Computed values

Crystal	Symmetry	Theory	Result
orthorhombic InGaAl2P4	No. 38	GGA-PBEsol	unit cell volume 343.8 Å³; number of atoms in the cell 16
FeCo2NiB2	Cm	PET-OMat-S (machine-learned potential)	unit cell volume (Z = 2) 105.2 Å³